{"compound": "hexagonal In3PO4", "space_group": "P63", "system": "chlorine at the oxygen position, site 6c at 0.13 0.55 0.62", "method": "r²SCAN with HSE06 band edges", "trap level E_t − E_v (+1/−1) [eV]": 0.47, "trap depth E_c − E_t (+1/−1) [eV]": 0.72}
{"compound": "Mg4Sb2O9", "space_group": "P-3c1", "system": "W on Sb's site", "method": "DD-RSH-CAM", "remark": "further charges may be stable", "trap level E_t − E_v (+1/0) [eV]": 4.89}
{"compound": "cubic HfRu2Si", "space_group": "Fm-3m", "system": "arsenic at the silicon position", "method": "HSE", "trap level E_t − E_v (+1/0) [eV]": 0.84, "trap depth E_c − E_t (+1/0) [eV]": 0.00}
{"compound": "tetragonal Zn2YLaAs2O2", "space_group": "P4mm", "system": "vacancy on the arsenic sublattice, site 1a at 0 0 0.46", "method": "r²SCAN with HSE06 band edges", "trap level E_t − E_v (−2/−3) [eV]": 1.35, "trap depth E_c − E_t (−2/−3) [eV]": 0.23}
{"compound": "InGaZnO4", "space_group": "P2/m", "system": "N on O's site next to a vacancy of Zn, an ordered alloy", "method": "PBE0", "remark": "N_O–v_Zn(+2) can rearrange into a lower defect; the host may rearrange around N_O–v_Zn(+2); the host may rearrange around N_O–v_Zn(+1); N_O–v_Zn can rearrange into a lower defect", "trap level E_t − E_v (+2/+1) [eV]": 2.31}
{"compound": "TiSn2O4", "space_group": "P42/mbc", "system": "O vacancy, site 8g at 0.34 0.84 0.25", "method": "r²SCAN with HSE06 band edges", "remark": "further charges may be stable", "trap level E_t − E_v (+2/+1) [eV]": 0.73, "trap depth E_c − E_t (+2/+1) [eV]": 1.22}
{"compound": "monoclinic ZrS3", "space_group": "P21/m", "system": "hydrogen interstitial", "method": "r²SCAN+rVV10 with HSE06 band edges", "trap level E_t − E_v (+1/−1) [eV]": 1.11, "trap depth E_c − E_t (+1/−1) [eV]": 0.87}
{"compound": "orthorhombic Al4CO4", "space_group": "Cmc21", "system": "interstitial carbon", "method": "HSE", "trap level E_t − E_v (+2/+1) [eV]": 1.92, "trap depth E_c − E_t (+2/+1) [eV]": 3.26, "trap level E_t − E_v (+1/0) [eV]": 2.94, "trap depth E_c − E_t (+1/0) [eV]": 2.25, "trap level E_t − E_v (0/−1) [eV]": 4.40, "trap depth E_c − E_t (0/−1) [eV]": 0.78}
{"compound": "cubic Mg3P2", "space_group": "Ia-3", "system": "aluminum at the magnesium position", "method": "HSE", "trap level E_t − E_v (+1/0) [eV]": 2.20, "trap depth E_c − E_t (+1/0) [eV]": 0.04}
{"compound": "monoclinic LiC2O2", "space_group": "C2/m", "system": "chlorine at the oxygen position, site 4h at 0 0.26 0.5", "method": "DD-RSH-CAM", "remark": "further charges may be stable", "trap level E_t − E_v (+1/0) [eV]": 2.88, "trap depth E_c − E_t (+1/0) [eV]": 2.68, "trap level E_t − E_v (0/−1) [eV]": 4.29, "trap depth E_c − E_t (0/−1) [eV]": 1.26}
{"compound": "beta-Ga2O3", "system": "complex formed by calcium at the gallium position and beryllium at the gallium position", "method": "PBE0", "remark": "the host may rearrange around Be_Ga–Ca_Ga(+1)", "trap level E_t − E_v (+1/0) [eV]": 0.94}
{"compound": "anatase TiO2", "space_group": "I41/amd", "system": "Mg on Ti's site next to N on O's site", "method": "r²SCAN", "remark": "Mg_Ti–N_O(+5) has rearranged away from the named sites; Mg_Ti–N_O(+5) may not be converged", "trap level E_t − E_v (+5/+2) [eV]": 1.41}